r2SCAN meta-GGA run on Ga3Al11 (space group Immm) finished: states at the Fermi level = 0.35 per eV per atom
SevenNet-0 (machine-learned potential) run on Fe2GeZr (space group Fm-3m, no. 225) finished: longitudinal speed of sound in a polycrystal = 5.080 km/s, transverse speed of sound in a polycrystal = 1.827 km/s, elastic Debye temperature = 257.2 K
r2SCAN meta-GGA run on GaMoN5Zr2 (space group I-4m2, no. 119) finished: density = 6.26 g/cm³, energy above competing phases = 256 meV/atom, cohesive energy = 5.84 eV/atom, states at Fermi level = 0.22 per eV per atom
r2SCAN meta-GGA run on LaPt4Au (space group F-43m) finished: nearest neighbours (Pt–Pt) = 2.68 Å, nearest neighbours (Pt–Au) = 3.16 Å, nearest neighbours (La–Pt) = 3.17 Å
r2SCAN meta-GGA run on C2N3Ta2W3 (space group Amm2, no. 38), (010) biaxial strain, ε = -3% finished: longest distance from N to its first shell of neighbours = 2.193 Å, strain normal to the (010) plane = 1.786 %
r2SCAN meta-GGA run on Ca2In (space group P-62m), on the lattice of Sr2In finished: density of states within about 0.2 eV of the Fermi level = 0.673 states/eV per atom, shear modulus (Hill average) = 9.68 GPa, Young's modulus (Hill average) = 22.93 GPa, elastic constant C11 = 25.08 GPa, elastic constant C12 = 6.21 GPa, elastic constant C13 = 8.50 GPa
r2SCAN meta-GGA run on Al2Fe2IrRhTi2 (space group P-4m2, no. 115), (100) surface, top layer TiFeIrAl, then TiFeRhAl, from the bulk band edges finished: surface electron affinity = 4.2 eV
r2SCAN meta-GGA run on Mn3PdPt12 (space group P4/mmm, no. 123) finished: log moment slope with log volume = 0.47, hydrostatic bulk modulus = 231 GPa
r2SCAN meta-GGA run on MgPd2Sn (space group Fm-3m) (remark: metallic, and in good metals electrons carry most of the heat) finished: bulk over shear modulus = 3.06, longitudinal sound speed = 4.53 km/s, transverse sound speed = 2.16 km/s, mean sound speed = 2.43 km/s, Debye temperature = 283 K, minimum lattice thermal conductivity = 0.75 W/(m K)
HSE06 hybrid DFT run on NiPd5 (space group P4/mmm, no. 123), (110) surface, 3.8 Å thick film finished: net moment = 0.5 μB per atom
HSE06 hybrid DFT run on As3Cd4Cs (space group P4/mmm, no. 123), (101) surface, top layer a half-occupied layer of Cs, then Cd, from the bulk band edges finished: surface electron affinity = 2.8 eV
r2SCAN+U+rVV10 and HSE06 run on CdCl2-type cobaltous chloride finished: strongest infrared line = 220 cm-1, strongest infrared line's intensity = 325 km/mol, total infrared intensity = 379 km/mol, highest polar longitudinal frequency = 290 cm-1
r2SCAN meta-GGA run on GaNi15Sb4 (space group P4/mmm, no. 123) finished: states at the Fermi level per eV per atom of its element (Ni 3d) = 0.69, states at the Fermi level per eV per atom of its element (Ga 4s) = 0.018, states at the Fermi level per eV per atom of its element (Ga 4p) = 0.11, states at the Fermi level per eV per atom of its element (Sb 5s) = 0.019, states at the Fermi level per eV per atom of its element (Sb 5p) = 0.46
r2SCAN meta-GGA run on Al7Ca3Zn4 (space group C2/m, no. 12) finished: absorption of a small sphere in water (400 to 700 nm) = 12 μm²/μm³, absorption of a small sphere in water (700 to 1350 nm) = 4.3 μm²/μm³
r2SCAN with HSE06 band edges run on Cu2In2SSe3 (space group C2, no. 5), indium vacancy defect (remark: further charges may be stable) finished: transition level above valence band (0/-1) = 0.14 eV, transition level below conduction band (0/-1) = 0.74 eV, transition level above valence band (-1/-3) = 0.69 eV, transition level below conduction band (-1/-3) = 0.19 eV
r2SCAN+rVV10 run on Se6SnTe2 (space group C2/m, no. 12), at T = 300 K finished: frequency below which heat is carried (50%) = 32 cm-1, frequency below which heat is carried (90%) = 82 cm-1
r2SCAN meta-GGA run on copper(II) hexafluorozirconate (CuZrF6) (space group P-1, no. 2) finished: net moment = 0.0 μB per atom
r2SCAN meta-GGA run on Mn3Zn11 (space group Cmmm, no. 65), (110) surface finished: surface energy = 1.4 J/m²
r2SCAN+U run on iron orthotantalate (FeTaO4) (space group P2/c, no. 13) finished: highest phonon frequency = 826 cm-1, mean phonon frequency = 377 cm-1, Debye temperature of the mean phonon frequency = 723 K, widest phonon gap = 0 cm-1, zero point energy = 70.1 meV/atom, isochoric specific heat at 298 K = 0.373 J/(g K)
r2SCAN+U run on Rb3U2PuO9 (space group P3m1) finished: electrons per atom (filled shells, Pu 6d) = 1.4, band centre from the valence band top (filled shells, Pu 6d) = -3.43 eV, electrons per atom (filled shells, Pu 5f) = 4.8, band centre from the valence band top (filled shells, Pu 5f) = -1.55 eV, electrons per atom (filled shells, O 2p) = 4.7, band centre from the valence band top (filled shells, O 2p) = -2.66 eV
r2SCAN with HSE06 band edges run on Li4O5W (space group P-1, no. 2), oxygen vacancy defect, 2i site at (0.28, 0.01, 0.25) (remark: further charges may be stable) finished: transition level above valence band (+2/+1) = 3.77 eV, transition level below conduction band (+2/+1) = 1.29 eV, transition level above valence band (+1/0) = 4.31 eV, transition level below conduction band (+1/0) = 0.75 eV
r2SCAN+rVV10 with HSE06 band edges run on Ba2CaWO6(110) (I4/m) on top of Ga2O3(100) (C2/m) finished: valence offset (film less substrate) = 0.0688 eV, conduction offset (film less substrate) = 0.146 eV
r2SCAN+rVV10 with HSE06 band edges run on BeTe(110) (F-43m) on top of Bi2MoO6(100) (Pca21) finished: valence offset (film less substrate) = 2.91 eV, conduction offset (film less substrate) = 2.25 eV
DD-RSH-CAM run on zinc blende carborundum, tungsten-for-silicon substitution finished: zero phonon line (electron capture at charge +2) = 1.30 eV, relaxation energy (electron capture at charge +2) = 0.36 eV, mean phonon energy (electron capture at charge +2) = 102 meV, lower bound on the Huang Rhys factor (electron capture at charge +2) = 3.5, classical barrier to nonradiative capture (electron capture at charge +2) = 0.62 eV, emission peak if radiative (electron capture at charge +2) = 0.94 eV
HSE06 hybrid DFT run on CeNSbTe2 (space group R-3m, no. 166) finished: computed least direct gap = 0.74 eV
DFT (PBEsol) run on CrZr7 (space group Cmmm, no. 65) finished: lowest optical phonon at the zone centre (negative if imaginary) = 46.36 cm⁻¹
r2SCAN+rVV10 run on Pnma TiSi(001) on P63mc MgTe(11-20) (remark: this method failed a lab check: work of separation) finished: work of separation = 0.773 J/m²
r2SCAN meta-GGA run on TiV2Mo6 (space group C2/m) finished: interband ε2 (3 eV) = 22, interband ε2 (5 eV) = 16
HSE12 run on CaCo2Zr (space group P4/mmm, no. 123) finished: computed band gap = 0.0 eV
r2SCAN+rVV10 shifted to the HSE06 gap run on C10H10N2O8 (space group P-1) finished: onset of direct absorption at 1 per μm = 3.56 eV, computed onset above band gap = 0.07 eV, onset of direct absorption at 10 per μm = 3.72 eV, direct absorption at 589 nm = 0.00 per μm, efficiency of an ideal solar cell 0.5 μm thick by direct absorption = 1.0 %
HSE06 + spin-orbit coupling run on Al2BaSe2Te2 (space group Cccm, no. 66), positive charge carriers (holes) finished: Seebeck coefficient at 900 K (doping 1e+18 per cm³) = 655 μV/K, Seebeck coefficient at 900 K (doping 1e+19 per cm³) = 457 μV/K, Seebeck coefficient at 900 K (doping 1e+20 per cm³) = 263 μV/K, Seebeck coefficient at 900 K (doping 1e+21 per cm³) = 98 μV/K
r2SCAN + spin-orbit coupling run on bismuth copper oxysulfide (BiCuOS) (space group P4/nmm, no. 129) (remark: The undoped crystal's own electrons and holes change the coefficient by 10 μV/K or more up to 10¹⁹ per cm³ at 600 K and up to 10²⁰ at 900 K, and the second set's often at heavier doping and lower temperature too. Those values, of which some even have their sign reversed, hang on the gap, and on giving electrons and holes the same relaxation time. r2SCAN usually makes a gap too narrow. HSE06 gives these bands a gap of 0.97 eV) finished: undoped Seebeck coefficient (300 K) = -288 μV/K, undoped Seebeck coefficient (600 K) = -176 μV/K, undoped Seebeck coefficient (900 K) = -150 μV/K